{"compound": "Fe2P-type Pt₂Ge", "method": "HSE06 + SOC", "intrinsic conductivity normalised by the relaxation time τ at 300 K [×10¹⁸ per Ω m s]": 380, "intrinsic conductivity normalised by the relaxation time τ at 600 K [×10¹⁸ per Ω m s]": 370, "intrinsic conductivity normalised by the relaxation time τ at 900 K [×10¹⁸ per Ω m s]": 370}
{"compound": "SrZr(PO₄)₂", "space_group": "P1̄", "system": "conduction electrons", "method": "r²SCAN + SOC", "remark": "The electrons are so heavy that they may hop rather than move in bands, which the calculation assumes", "Seebeck coefficient S at T = 900 K and doping concentration 1e+18 cm⁻³ [μV K⁻¹]": -807, "Seebeck coefficient S at T = 900 K and doping concentration 1e+19 cm⁻³ [μV K⁻¹]": -609, "Seebeck coefficient S at T = 900 K and doping concentration 1e+20 cm⁻³ [μV K⁻¹]": -410, "Seebeck coefficient S at T = 900 K and doping concentration 1e+21 cm⁻³ [μV K⁻¹]": -209}
{"compound": "amorphous Si3N4", "system": "Cl on N's site", "method": "DFT-HSE06", "remark": "this method failed its lab check in oxides; a learned potential made the glass; the carrier often lies away from the defect", "site-to-site spread (1σ) of the (0/-1) transition level above the valence band maximum [eV]": 0.55}
{"compound": "Ti₄O₅ (titanium oxide)", "space_group": "I4/m", "method": "DFT-r2SCAN", "magnetization M [Bohr magnetons per atom]": 0.00}
{"compound": "Li2HfZrPt2Ga2", "space_group": "P-4m2", "method": "r²SCAN + SOC", "spin splitting of the valence band [meV]": 90, "conduction-band spin splitting [meV]": 10, "linear spin-splitting coefficient of the conduction band [eV Å]": 0.12}
{"compound": "Mg2PbZnTe4", "space_group": "Pm", "method": "SevenNet-l3i5 (machine-learned potential)", "ΔEf [eV per atom]": -0.59}
{"compound": "Tl₂FeCrF₆ (thallium iron chromium fluoride)", "space_group": "I4/mmm", "method": "r²SCAN+U", "E_hull [meV per atom]": 38, "theoretical density [g/cm³]": 6.93, "formation energy with SOC [eV per atom]": -2.333}
{"compound": "LaRhPdAl2", "space_group": "P4/nmm", "method": "DFT-r2SCAN", "plasma frequency [eV]": 3.84, "Fermi velocity vF (rms) [×10⁵ m/s]": 4.57, "figure of merit ρ0λ [×10⁻¹⁶ Ω m²]": 16.8, "smallest principal plasma frequency [eV]": 3.01, "largest intraband plasma frequency [eV]": 4.19, "ρλ product along the best axis [×10⁻¹⁶ Ω m²]": 13.9}
{"compound": "cubic Laves phase SrAl₂", "system": "elements: metals", "method": "DFT-r2SCAN", "lowest E_f (antisite pair) [eV]": 2.88}
{"compound": "PdSi4P4", "space_group": "P1", "method": "DFT-r2SCAN", "interband ε2 at 0.5 eV": 5.7, "interband ε2 at 0.75 eV": 11, "interband ε2 at 1 eV": 10, "interband ε2 at 1.25 eV": 8.3, "interband ε2 at 1.5 eV": 10, "interband ε2 at 2 eV": 10}
{"compound": "Sr-Ag-Y compound SrAg₂Y", "space_group": "Fm3̄m", "method": "DFT-r2SCAN", "ΔEf [eV per atom]": -0.21}
{"compound": "Rh-Al-Cu compound RhAlCu₂", "space_group": "Pmm2", "system": "(001) biaxial strain, ε = -3%", "method": "optPBE-vdW", "atomic volume [Å³/atom]": 13.0}
{"compound": "Ba-Ir-Al compound BaIr₆Al₁₂", "space_group": "R3̄m", "method": "DFT-r2SCAN", "C11 [GPa]": 200, "C12 [GPa]": 81.2, "C13 [GPa]": 83.1, "C33 [GPa]": 222, "C44 [GPa]": 67.3, "C14 [GPa]": -18.0}
{"compound": "MgAs₂ (magnesium arsenide)", "space_group": "I4₁22", "system": "chromium-for-arsenic substitution (Cr(As))", "method": "the study of a defect (r²SCAN, against HSE06's band edges)", "defect formation energy for a midgap Fermi level, minimized over the allowed atomic chemical potentials [eV]": 3.15}
{"compound": "mullite-type Bi₂Fe₂Ga₂O₉ (100)", "system": "terminated by Bi over GaO, from the bulk band edges", "method": "DFT-HSE06", "conduction band minimum below the vacuum level [eV]": 2.24}
{"compound": "Nb-Mo compound Nb₆Mo", "space_group": "C2/m", "method": "DFT-r2SCAN", "real relative permittivity (n² − k²) at 633 nm": -3.7, "imaginary part of the dielectric constant at a wavelength of 633 nm": 24}
{"compound": "Na₂Te₂O₅", "space_group": "C2/c", "system": "nitrogen-for-oxygen substitution (N(O)), 8f position, fractional coordinates 0.15, 0.5, 0.25, synthesis conditions most favouring the defect", "method": "r²SCAN with HSE06 band edges", "remark": "further charges may be stable", "ΔEf(q = +3) with the Fermi energy at the VBM [eV]": 0.68, "ΔEf(q = +2) with the Fermi energy at the VBM [eV]": 2.08, "ΔEf(q = +1) with the Fermi energy at the VBM [eV]": 3.51, "ΔEf(q = 0) with the Fermi energy at the VBM [eV]": 3.99, "ΔEf(q = -1) with the Fermi energy at the VBM [eV]": 4.93}
{"compound": "Ti₅CN₄", "space_group": "R3̄m", "method": "DFT-r2SCAN", "unscreened plasma frequency [eV]": 6.5, "rms Fermi velocity [×10⁶ m/s]": 0.64, "spin-summed density of states at the Fermi energy [per eV per atom]": 0.38, "electron–phonon coupling constant λ": 0.65, "transport electron-phonon coupling constant": 0.85, "phonon energy at 50% of the integrated transport EPC strength λtr [meV]": 31}
{"compound": "Zr₀.₉₃Hf₀.₀₇O₂ glass", "method": "r²SCAN+rVV10", "remark": "a learned potential made the glass; this method failed its lab check; its conductivities tend to be low", "600 K thermal conductivity by the Allen-Feldman (AF) method [W/m·K]": 1.21}
{"compound": "La-Pd-Cu compound La₂Pd₆Cu", "space_group": "C2/m", "method": "DFT-r2SCAN", "bulk modulus B [GPa]": 118}
{"compound": "LaVSe₃ (lanthanum vanadium selenide)", "space_group": "Pnma", "method": "DFT-r2SCAN", "C11 [GPa]": 116, "C12 [GPa]": 48.1, "C13 [GPa]": 56.1, "C22 [GPa]": 138, "C23 [GPa]": 44.1, "C33 [GPa]": 135}
{"compound": "Ga₄SnO₇ (gallium tin oxide)", "space_group": "Pmn2₁", "system": "fluorine-for-oxygen substitution (F(O)), Wyckoff position 4b at (0.14, 0.18, 0.65), most favourable chemical potential limit for the defect", "method": "r²SCAN with HSE06 band edges", "midgap formation energy [eV]": 0.16}
{"compound": "LaMgCuAu", "space_group": "F-43m", "method": "DFT-r2SCAN", "interband ε2 at 3 eV": 8.4, "interband ε2 at 5 eV": 7.0}
{"compound": "SrMg₂H₆ (strontium magnesium hydride)", "space_group": "P4/mmm", "method": "MACE-MPA-0 (machine-learned potential)", "bulk modulus B [GPa]": 40}